{"formula": "CdHg5Te6", "sg": "#6", "xc": "Stillinger-Weber (force field)", "volume of the unit cell (Z = 1) [Å³]": 404.8, "volume per atom [Å³]": 33.73}
{"formula": "ScSH", "sg": "P-6m2", "xc": "PET-OMAD-S (machine-learned potential)", "unit-cell volume (3 atoms) [Å³]": 36.05}
{"formula": "Mg2Pb2Se3Te", "sg": "P3m1", "xc": "DFT (PBE)", "conventional cell volume [Å³]": 280.1, "number of formula units Z": 1}
{"formula": "strontium aluminum niobate", "sg": "#123", "xc": "DFT (PBEsol)", "unit cell volume (10 atoms) [Å³]": 119.4, "volume per atom [Å³]": 11.94}
{"formula": "AlBO5Zr", "sg": "#15", "xc": "r2SCAN meta-GGA", "unit cell volume [Å³]": 287.7, "number of atoms in the cell": 32, "volume per atom [Å³]": 8.990}
{"formula": "beryllium telluride", "sg": "#216", "xc": "vdW-DF3-opt1", "unit-cell volume (8 atoms) [Å³]": 178.4}
{"formula": "Na3As", "sg": "P63/mmc", "xc": "r²SCAN+rVV10", "unit cell volume [Å³]": 195.1, "number of formula units Z": 2, "volume per atom [Å³]": 24.39}
{"formula": "TiV3In2C2", "sg": "P3m1", "xc": "optB88-vdW", "unit cell volume (Z = 1) [Å³]": 111.9}